compound  space group  theory  remark  result
rhombohedral TiNbN2  R-3m  MACE-MPA-0 (machine-learned potential)  -  conventional cell volume (hexagonal axes) 122.5 Å³; number of atoms in the cell 12
tetragonal BaPbZr2O6  P4/mmm  PBEsol  -  conventional cell volume 144.7 Å³; number of formula units Z 1
Li4BaZn  Pmmm  r²SCAN  -  conventional cell volume (Z = 2) 310.4 Å³
orthorhombic TiNb5  Cmmm  PBEsol  -  conventional cell volume 207.8 Å³; number of formula units Z 2
monoclinic Co8C3N  C2/m  PET-OMat-S (machine-learned potential)  -  conventional cell volume (24 atoms) 219.5 Å³
orthorhombic InAsTe  Pnma  r2SCAN+rVV10  -  conventional cell volume (Z = 4) 364.2 Å³; volume per atom 30.35 Å³
rhombohedral PbSc2GeO6  R3  MACE-MPA-0 (machine-learned potential)  -  conventional cell volume (hexagonal axes, Z = 3) 381.1 Å³
Mn3ZnO4  P-43m  rigid-ion Morse (force field)  not the ground state  conventional cell volume (8 atoms) 106.6 Å³
orthorhombic KAg2ZnF5  Immm  r²SCAN  -  conventional cell volume 264.6 Å³; number of formula units Z 2
trigonal ZrNb3S8  P-3m1  r2SCAN+D3(BJ)  -  conventional cell volume (Z = 1) 240.2 Å³; volume per atom 20.02 Å³
L12 Pt3Sn  Pm-3m  r²SCAN  -  conventional cell volume (4 atoms) 65.22 Å³; volume per atom 16.30 Å³
hexagonal ZrN  P6_3/mmc  PET-MAD-S 1.6 (machine-learned potential)  -  conventional cell volume (Z = 2) 48.07 Å³
monoclinic IrPtS2Te2  Cm  PBE+D3(BJ)  -  conventional cell volume 239.9 Å³; number of atoms in the cell 12
tetragonal TaCo4  I4/m  r²SCAN  -  conventional cell volume (10 atoms) 121.6 Å³
monoclinic La2Cu2Au3  C2/m  r²SCAN  -  conventional cell volume 292.5 Å³; number of formula units Z 2
ZnHg4S4Te  I-4  MACE-MPA-0 (machine-learned potential)  -  conventional cell volume (20 atoms) 543.5 Å³; volume per atom 27.17 Å³
ZrTi3N4  P4/mmm  GFN1-xTB (tight binding)  -  conventional cell volume 76.04 Å³; number of formula units Z 1
Sr2YS3  P-3m1  r²SCAN  -  conventional cell volume 149.5 Å³; number of formula units Z 1
cubic perovskite NaSbO3  -  r2SCANh  -  conventional cell volume (5 atoms) 58.65 Å³
orthorhombic PdSn4  Ccce  PBE  -  conventional cell volume 498.1 Å³; number of atoms in the cell 20
monoclinic C2H8NO2P  P2_1/c  r2SCAN+D3(BJ)-ATM  -  conventional cell volume 464.7 Å³; number of formula units Z 4
Al4AsSb3  Cmmm  PBEsol  -  conventional cell volume 329.8 Å³; number of formula units Z 2
tetragonal BaAu2Al2  P4/nmm  PET-MAD-S 1.6 (machine-learned potential)  -  conventional cell volume 226.8 Å³; number of formula units Z 2
tetragonal In2AsP  P-4m2  PBE  -  conventional cell volume 112.0 Å³; number of formula units Z 1; volume per atom 28.01 Å³
HfPtSe2Te2  Pm  r2SCAN+D3(BJ)  -  conventional cell volume (6 atoms) 156.1 Å³
monoclinic Ag3Al7  C2/m  PET-OMAD-S (machine-learned potential)  -  conventional cell volume (20 atoms) 324.5 Å³; volume per atom 16.23 Å³
HfAgGa  P-6m2  PBEsol  -  conventional cell volume (3 atoms) 52.15 Å³
hexagonal ordered Ge1.5Sn1.5N4  P-6  PET-OMat-S (machine-learned potential)  -  conventional cell volume (14 atoms) 205.2 Å³
ErCoC2  Amm2  r²SCAN  -  conventional cell volume (8 atoms) 92.48 Å³; volume per atom 11.56 Å³
orthorhombic NbAs  Cmcm  PBEsol  -  conventional cell volume (Z = 12) 402.3 Å³; volume per atom 16.76 Å³
KMo6S6  P-6  r2SCAN+rVV10  -  conventional cell volume 280.8 Å³; number of formula units Z 1; volume per atom 21.60 Å³
V3Cr2C4  Cmcm  PBE  -  conventional cell volume 330.8 Å³; number of formula units Z 4